| crystal | symmetry | method | remark | result |
|---|---|---|---|---|
| wurtzite cobalt(II) oxide | P63mc | r²SCAN+U+rVV10 | - | unit cell volume (Z = 2) 47.28 Å³ |
| Sc6V26C27 (scandium vanadium carbide) | Pm-3m | r²SCAN | - | volume of the unit cell 598.9 Å³; number of formula units Z 1 |
| GaPdTeO6 | C2/c | r²SCAN | - | volume of the conventional unit cell (36 atoms) 394.9 Å³; volume per atom 10.97 Å³ |
| Cr3GaC | Cmcm | PBEsol | - | unit cell volume (20 atoms) 217.1 Å³ |
| In2GeTe | I-42d | HSE06+D3 | - | unit-cell volume (Z = 4) 500.0 Å³ |
| SrCa3SnSi (strontium calcium tin silicide) | R-3m | HSE06 | - | cell volume (hexagonal axes) 1261 Å³; number of formula units Z 6 |
| intermetallic Hf2CuAl3 | Cm | PBEsol | - | volume of the unit cell (12 atoms) 199.6 Å³; volume per atom 16.63 Å³ |
| Ta4NiSi (tantalum nickel silicide) | P4/mcc | r²SCAN | - | unit cell volume 189.1 Å³; number of atoms in the cell 12 |
| CsPaAsP | R-3m | r²SCAN | - | unit-cell volume (hexagonal axes) 773.0 Å³; number of atoms in the cell 24; volume per atom 32.21 Å³ |
| HfSnSeTe3 | Pm | rVV10 | - | unit cell volume 192.2 Å³; number of atoms in the cell 6 |
| RbScGeS3 | P21/m | r²SCAN+rVV10 | - | unit cell volume 303.8 Å³; number of atoms in the cell 12 |
| AgCuTh2As2O2 | P-4m2 | SevenNet-l3i5 (machine-learned potential) | - | volume of the conventional unit cell 141.2 Å³; number of atoms in the cell 8; volume per atom 17.65 Å³ |
| SnPbGeTe3 | Cm | r²SCAN+rVV10 | - | volume of the unit cell (Z = 2) 377.0 Å³; volume per atom 31.42 Å³ |
| intermetallic NiAuBi3 | P21/m | PET-OMat-S (machine-learned potential) | - | cell volume (10 atoms) 254.0 Å³ |
| CaAs2O6 | C2/c | r²SCAN | - | cell volume V (36 atoms) 542.2 Å³ |
| intermetallic TaAu5 | P4/mmm | EAM (force field) | doubtful: it relaxed to a cell whose proportions differ from the given one's by over 8% | unit cell volume 104.0 Å³; number of formula units Z 1 |